Computed values

spin-polarised G0W0 from r2SCAN+U gives FeBaTeO6 (#149) (start: r²SCAN+U) an energy of the lowest unoccupied d state above the CBM (G0W0 from r2SCAN+U) of 1.14 eV.